- hexagonal Al2RhY6 (P-62m, hexagonal): r2SCAN minimum yttrium–rhodium bond distance d_min 2.83 Å, minimum yttrium–aluminum bond distance d_min 3.22 Å
- rhombohedral CuRhO2 (10-14)/cubic CdTe (110) junction: r²SCAN+rVV10 shortest distance across the interface 2.16 Å
- monoclinic Au2MgPd6 (C2/m, monoclinic): r2SCAN electric field gradient (EFG) V_zz at magnesium nuclei 0.14 ×10²¹ V/m², η_Q(Mg) 0.92, abs(C_Q) for Mg 0.689 MHz, position of the highest-frequency peak in the magnesium NQR spectrum 0.185 MHz
- tetragonal In4LaSr3 (P4/mmm, tetragonal): r2SCAN formation energy -0.6 eV/atom
- Bi2O2Se (C2/c), interstitial H, in the growth that favours it most: r²SCAN+rVV10 with HSE06 band edges formation energy at the VBM for charge state +1 -0.53 eV, formation energy at the VBM for charge state 0 1.08 eV, formation energy at the VBM for charge state -1 2.94 eV
- monoclinic K2RbSc3Te6 (Cm, monoclinic): PBEsol wavenumber of the lowest-lying optical phonon at the Brillouin zone centre (negative if imaginary) 63.58 cm-1
- Ti4RuRh3 (P4/mmm): r2SCAN minimum titanium–rhodium bond distance d_min 2.66 Å, minimum titanium–ruthenium bond distance d_min 2.66 Å
- orthorhombic MgO5Zr2 (Cmcm, orthorhombic): r2SCAN second-order elastic constant C44 57.5 GPa, second-order elastic constant C55 78.2 GPa, second-order elastic constant C66 33.7 GPa